| compound | symmetry | method | result |
|---|---|---|---|
| monoclinic K2AcPuS4 | No. 10 | r2SCAN+rVV10 | electron effective mass along the b axis 2.9 m₀; me* at 7° from the (100) plane normal 29 m₀ |
| orthorhombic ThV2O6(SeO3) | No. 57 | r2SCAN | electron m* (∥ c) 3.4 m₀; me* along a 7.0 m₀; electron effective mass along the b axis 12 m₀ |
| tetragonal BaLa2PtTe5 | No. 127 | r2SCAN+rVV10 | mn* parallel to the (001) plane 0.40 m₀; electron m* (∥ c) 0.54 m₀ |
| monoclinic CaCrSiO5 | No. 15 | r2SCAN+U | electron m* (∥ c) 0.33 m₀; electron effective mass perpendicular to the bc plane 8.7 m₀; electron effective mass along the b axis 14 m₀ |
| orthorhombic MgTeO3 | No. 62 | r2SCAN | electron effective mass along the b axis 0.67 m₀; electron m* (∥ c) 1.5 m₀; me* along a 2.3 m₀ |
| triclinic PbFeCr2F8 | No. 2 | r2SCAN+U | effective electron mass along a direction 11° from [010] 0.71 m₀; effective electron mass at 5° to the a direction 0.79 m₀; electron effective mass along a direction 8° from the reciprocal axis c* 1.4 m₀ |
| monoclinic ErMo2SbO9 | No. 15 | r2SCAN | electron effective mass in a direction tilted 18 degrees from the c axis 1.9 m₀; electron effective mass along the b axis 3.2 m₀; me* at 18° from the (100) plane normal 3.5 m₀ |
| RbSeO2Cl | P21/m | r2SCAN | me* along a 0.22 m₀; electron effective mass along the b axis 5.4 m₀ |
| CsRbGeO3 | C2/m | r2SCAN | electron effective mass perpendicular to the bc plane 0.41 m₀; electron m* (∥ c) 0.42 m₀; electron effective mass along the b axis 0.45 m₀ |
| Cs2Ca2Si3O9 | Pc | r2SCAN | electron effective mass along a direction 16° from the reciprocal axis c* 0.47 m₀; electron effective mass along the b axis 0.48 m₀; effective electron mass at 16° to the a direction 0.54 m₀ |
| KPuO(PO4) | C2/c | r2SCAN | electron m* (∥ c) 1.4 m₀ |
| trigonal CaInP | No. 156 | r2SCAN+rVV10 | mn* parallel to the (001) plane 0.40 m₀; electron m* (∥ c) 0.41 m₀ |
| triclinic C9H10N4O | No. 2 | r2SCAN+rVV10 | effective electron mass at 19° to the a direction 3.1 m₀; effective mass of electrons at an angle of 20° to [110] 4.1 m₀; electron effective mass along a direction 16° from the reciprocal axis c* 7.1 m₀ |
| orthorhombic CsHgNpS3 | No. 63 | r2SCAN+rVV10 | electron m* (∥ c) 0.30 m₀; me* along a 0.33 m₀; electron effective mass along the b axis 0.64 m₀ |
| monoclinic C12H4Cl8CrN2 | No. 15 | r2SCAN+rVV10 | electron effective mass in a direction tilted 2 degrees from the c axis 2.8 m₀; electron effective mass along the b axis 16 m₀; me* at 2° from the (100) plane normal 16 m₀ |
| monoclinic RbTiI3 | No. 12 | r2SCAN+U+rVV10 | electron effective mass in a direction tilted 13 degrees from the c axis 24 m₀; me* at 13° from the (100) plane normal 36 m₀; electron effective mass along the b axis 46 m₀ |
| orthorhombic Rb2Co3S4 | No. 72 | r2SCAN | me* along a 2.0 m₀; electron effective mass along the b axis 2.5 m₀; electron m* (∥ c) 39 m₀ |
| orthorhombic RaGdCuS3 | No. 63 | r2SCAN | me* along a 0.39 m₀; electron effective mass along the b axis 0.76 m₀; electron m* (∥ c) 0.95 m₀ |
| monoclinic C3H7Br2NO2Pb | No. 14 | r2SCAN+rVV10 | me* along a 0.15 m₀; electron effective mass along the b axis 1.5 m₀; me* (⊥ ab) 2.7 m₀ |
| orthorhombic BaVO3Cl | No. 62 | r2SCAN | electron effective mass along the b axis 1.9 m₀; me* along a 6.2 m₀; electron m* (∥ c) 9.7 m₀ |
| tetragonal Mg2CdZnSe4 | No. 121 | r2SCAN+rVV10 | mn* parallel to the (001) plane 0.17 m₀; electron m* (∥ c) 0.19 m₀ |
| monoclinic PbGa2UBr8 | No. 10 | r2SCAN+U | me* along a 12 m₀ |
| monoclinic Ca4S3Cl2 | No. 12 | r2SCAN+rVV10 | electron effective mass along the b axis 0.35 m₀; effective electron mass at 9° to the a direction 0.58 m₀; electron effective mass along a direction 9° from the reciprocal axis c* 3.9 m₀ |
| monoclinic Cd3O2 | No. 9 | r2SCAN | me* (⊥ ab) 0.27 m₀; electron effective mass along the b axis 0.56 m₀; me* along a 0.62 m₀ |
| C20H24F6N6O2Si | P-1 | r2SCAN+rVV10 | effective mass of electrons at an angle of 3° to [110] 2.2 m₀; effective mass of electrons at an angle of 12° to [1−10] 5.4 m₀; electron effective mass along a direction 2° from the reciprocal axis c* 38 m₀ |
| monoclinic AgFeCl5 | No. 15 | r2SCAN+U+rVV10 | electron m* (∥ c) 0.31 m₀; electron effective mass perpendicular to the bc plane 0.67 m₀ |
| monoclinic Na3CrO4 | No. 4 | r2SCAN+U | electron effective mass along the b axis 9.3 m₀; effective mass of electrons at an angle of 20° to [10−1] 30 m₀; me* at 20° from the (100) plane normal 41 m₀ |
| orthorhombic BaReH9 | No. 63 | r2SCAN | electron m* (∥ c) 0.64 m₀; electron effective mass along the b axis 1.6 m₀; me* along a 3.1 m₀ |
| triclinic C20H13ClS | No. 2 | r2SCAN+rVV10 | effective electron mass at 22° to the a direction 1.6 m₀; effective mass of electrons at an angle of 8° to [101] 3.3 m₀; conduction-band effective mass 9° off the ac-plane normal 8.2 m₀ |
| RbIO2F2 | Pca21 | r2SCAN | me* along a 1.0 m₀; electron m* (∥ c) 1.6 m₀; electron effective mass along the b axis 4.7 m₀ |
| Ba3CdTi2O8 | P-3m1 | r2SCAN | mn* parallel to the (001) plane 0.63 m₀; electron m* (∥ c) 0.86 m₀ |
| orthorhombic CsPOS2 | No. 71 | r2SCAN+rVV10 | me* along a 0.61 m₀; electron effective mass along the b axis 1.1 m₀; electron m* (∥ c) 3.0 m₀ |